Calculated properties

PBEsol predicts that Tl2HSBr (space group P21/m, No. 11) has a cell volume (Z = 2) of 253.0 Å³.